{"compound": "Ag4ZrS4", "space_group": "P-43m", "method": "HSEsol", "conventional cell volume (Z = 1) [Å³]": 183.7}
{"compound": "Ni2IrPt2AgAu", "space_group": "Cmmm", "method": "r2SCAN+rVV10", "conventional cell volume [Å³]": 396.8, "number of formula units Z": 4, "volume per atom [Å³]": 14.17}